Computed values

Ni$_4$ScSi$_3$ in Cmc2$_1$ by r²SCAN => unit-cell volume 2030 Å³, number of atoms in the cell 160
IrPdV$_{14}$ in Pm$\bar{3}$m by HSE => unit-cell volume (Z = 1) 209.1 Å³
Co$_6$Hf$_2$SiTa$_4$ in R$\bar{3}$m by r²SCAN => unit-cell volume (hexagonal axes, 39 atoms) 538.6 Å³
Mn2RhZn in I4/mmm by r²SCAN => unit-cell volume (Z = 2) 112.9 Å³, volume per atom 14.11 Å³
YPdAg4 in R3m by r²SCAN => unit-cell volume (hexagonal axes, Z = 3) 340.1 Å³, volume per atom 18.89 Å³
Mn$_2$MoN in P$\bar{6}$m2 by GGA-PBEsol => unit-cell volume 41.19 Å³, number of atoms in the cell 4
AsBi in C2/m by r²SCAN (remark: doubtful: it relaxed to a cell whose proportions differ from the given one's by over 8%) => unit-cell volume 244.3 Å³, number of atoms in the cell 8
MgAuIn in F-43m by r²SCAN => unit-cell volume 268.3 Å³, number of formula units Z 4
Sn$_2$Zn in Fm$\bar{3}$m by optB88-vdW => unit-cell volume (Z = 4) 310.5 Å³
ordered Ba$_{0.5}$Sr$_{1.5}$NBr in Pm by PET-OMAD-S (machine-learned potential) => unit-cell volume 199.6 Å³, number of atoms in the cell 8
Nb5Pd4Au in P4/mmm by r²SCAN => unit-cell volume (Z = 1) 163.5 Å³
ordered Ba$_{0.5}$Sr$_{0.5}$In$_{0.5}$Ga$_{0.5}$Al in Imm2 by r²SCAN => unit-cell volume 680.4 Å³, number of atoms in the cell 24